{"formula": "Mg2Ir2Si", "sg": "P4/mbm", "case": "(100) surface, 6.1 Å film", "xc": "TM", "work function φ [eV]": 3.93}
{"formula": "MnFe8(301)", "sg": "No. 139", "xc": "r2SCAN", "work function φ [eV]": 4.73}